Simulation summary

[r2SCAN+rVV10] antifluorite Na2Se in Fm-3m: shear elastic modulus = 17 GPa, modulus of elasticity in tension = 42 GPa
[r2SCAN] Hf-Ti-Ru compound Hf5TiRu4 in P4/mmm: shear elastic modulus = 91.4 GPa, modulus of elasticity in tension = 233 GPa, Poisson's ratio (μ) = 0.27, crystal density = 12.8 g/cm3, bulk modulus (K) = 170 GPa, universal anisotropy index (5G_V/G_R + K_V/K_R − 6) = 0.21
[r2SCAN] Ca-Ni-Zn compound CaNi2Zn10 in Fmmm: shear elastic modulus = 39.2 GPa, modulus of elasticity in tension = 103 GPa, Poisson's ratio (μ) = 0.32, crystal density = 7.09 g/cm3, bulk modulus (K) = 93.9 GPa, universal anisotropy index (5G_V/G_R + K_V/K_R − 6) = 1.1
[r2SCAN] lithium silver plutonium oxide (Li2Ag3PuO6) in C2/m: shear elastic modulus = 24.1 GPa, modulus of elasticity in tension = 65.5 GPa, Poisson's ratio (μ) = 0.36, crystal density = 7.31 g/cm3, bulk modulus (K) = 69.0 GPa, universal anisotropy index (5G_V/G_R + K_V/K_R − 6) = 10
[r2SCAN+U] FeV2(PO4)3 in P-1: shear elastic modulus = 51.7 GPa, modulus of elasticity in tension = 139 GPa, Poisson's ratio (μ) = 0.34, crystal density = 3.39 g/cm3, bulk modulus (K) = 144 GPa, universal anisotropy index (5G_V/G_R + K_V/K_R − 6) = 0.59
[r2SCAN] SrYMg2Au4 in R-3m: shear elastic modulus = 25.0 GPa, modulus of elasticity in tension = 66.1 GPa, Poisson's ratio (μ) = 0.32, crystal density = 9.23 g/cm3, bulk modulus (K) = 57.8 GPa, universal anisotropy index (5G_V/G_R + K_V/K_R − 6) = 0.42
[r2SCAN] YGe2NbO8 in I-4m2: shear elastic modulus = 84.8 GPa, modulus of elasticity in tension = 223 GPa, Poisson's ratio (μ) = 0.31, crystal density = 5.29 g/cm3, bulk modulus (K) = 195 GPa, universal anisotropy index (5G_V/G_R + K_V/K_R − 6) = 1.3
[r2SCAN] hafnium zinc aluminum carbide (Hf4ZnAlC2) in P-6m2: shear elastic modulus = 84.8 GPa, modulus of elasticity in tension = 211 GPa, Poisson's ratio (μ) = 0.25, crystal density = 10.5 g/cm3, bulk modulus (K) = 138 GPa
[r2SCAN] Ca-Mg-Ag compound Ca2Mg5Ag5 in Pmmm: shear elastic modulus = 22.9 GPa, modulus of elasticity in tension = 59.7 GPa, Poisson's ratio (μ) = 0.30, crystal density = 4.60 g/cm3, bulk modulus (K) = 49.2 GPa, universal anisotropy index (5G_V/G_R + K_V/K_R − 6) = 0.18
[r2SCAN] magnesium gold oxide (MgAu2O4) in P21/c: shear elastic modulus = 56 GPa, modulus of elasticity in tension = 145 GPa
[r2SCAN+rVV10] stannite Cu2CdSnTe4: shear elastic modulus = 20.3 GPa, modulus of elasticity in tension = 54.0 GPa, Poisson's ratio (μ) = 0.33, crystal density = 6.07 g/cm3, bulk modulus (K) = 51.7 GPa, universal anisotropy index (5G_V/G_R + K_V/K_R − 6) = 0.82 [experiment: density = 6.1318 g/cm³ (tetragonal, calculated from lattice parameters, X-ray diffraction)]
[r2SCAN+rVV10] mercury iodide (Hg5I2) in C2/m: shear elastic modulus = 9.9 GPa, modulus of elasticity in tension = 25.9 GPa, Poisson's ratio (μ) = 0.31, crystal density = 9.55 g/cm3, bulk modulus (K) = 21.0 GPa, universal anisotropy index (5G_V/G_R + K_V/K_R − 6) = 1.0
[r2SCAN] terbium phosphide in Fm-3m: shear elastic modulus = 65.0 GPa, modulus of elasticity in tension = 158 GPa, Poisson's ratio (μ) = 0.21, crystal density = 6.82 g/cm3, bulk modulus (K) = 91.0 GPa, universal anisotropy index (5G_V/G_R + K_V/K_R − 6) = 0.45
[r2SCAN] O3-type sodium chromium disulfide in R-3m: shear elastic modulus = 43 GPa, modulus of elasticity in tension = 107 GPa
[r2SCAN] D03 trimanganese silicide: shear elastic modulus = 83 GPa, modulus of elasticity in tension = 217 GPa
[r2SCAN] Sc-Mg-Pt compound Sc2MgPt2 in Immm: shear elastic modulus = 40.8 GPa, modulus of elasticity in tension = 110 GPa, Poisson's ratio (μ) = 0.35, crystal density = 8.90 g/cm3, bulk modulus (K) = 119 GPa, universal anisotropy index (5G_V/G_R + K_V/K_R − 6) = 1.1
[r2SCAN] tantalum vanadium iridium germanide (Ta3V2Ir5Ge5) in I-4m2: shear elastic modulus = 80 GPa, modulus of elasticity in tension = 214 GPa
[r2SCAN] ZnPtTeO6 in P42nm: shear elastic modulus = 82.8 GPa, modulus of elasticity in tension = 219 GPa, Poisson's ratio (μ) = 0.32, crystal density = 8.13 g/cm3, bulk modulus (K) = 206 GPa, universal anisotropy index (5G_V/G_R + K_V/K_R − 6) = 3.5
[r2SCAN+rVV10] potassium cerium sulfide (K2Ce2S5) in Cmce: shear elastic modulus = 22.6 GPa, modulus of elasticity in tension = 58.3 GPa, Poisson's ratio (μ) = 0.29, crystal density = 3.83 g/cm3, bulk modulus (K) = 45.5 GPa, universal anisotropy index (5G_V/G_R + K_V/K_R − 6) = 1.2
[r2SCAN] Ta6CrRu in I4/mmm: shear elastic modulus = 90.4 GPa, modulus of elasticity in tension = 239 GPa, Poisson's ratio (μ) = 0.32, crystal density = 15.5 g/cm3, bulk modulus (K) = 225 GPa, universal anisotropy index (5G_V/G_R + K_V/K_R − 6) = 0.03
[r2SCAN] Y3WO6(BO3) in P63: shear elastic modulus = 65.3 GPa, modulus of elasticity in tension = 167 GPa, Poisson's ratio (μ) = 0.28, crystal density = 6.06 g/cm3, bulk modulus (K) = 126 GPa, universal anisotropy index (5G_V/G_R + K_V/K_R − 6) = 0.07
[r2SCAN+rVV10] bismuth indium telluride (Bi4InTe7) in P-3m1: shear elastic modulus = 16.1 GPa, modulus of elasticity in tension = 41.4 GPa, Poisson's ratio (μ) = 0.28, crystal density = 7.50 g/cm3, bulk modulus (K) = 30.2 GPa, universal anisotropy index (5G_V/G_R + K_V/K_R − 6) = 1.6
[r2SCAN] Sc8P3NSe4 in R-3m: shear elastic modulus = 70.7 GPa, modulus of elasticity in tension = 172 GPa, Poisson's ratio (μ) = 0.22, crystal density = 4.37 g/cm3, bulk modulus (K) = 101 GPa, universal anisotropy index (5G_V/G_R + K_V/K_R − 6) = 0.22
[r2SCAN] titanium vanadium carbide (Ti5VC3) in C2/m: shear elastic modulus = 92 GPa, modulus of elasticity in tension = 230 GPa